Crystal  Symmetry  Theory  Principal EFG component Vzz at the Cr site [×10²¹ V/m²]  Asymmetry parameter of the electric field gradient at Cr  Modulus of the chromium nuclear quadrupole coupling e²Qq/h [MHz]  Maximum chromium nuclear quadrupole resonance (NQR) frequency [MHz]  Principal EFG component Vzz at the Te site [×10²¹ V/m²]  Asymmetry parameter of the electric field gradient at Te
trigonal PrCrTeO6  P-31c  r2SCAN+U  0.99  0.02  3.58  1.79  2.83  0.04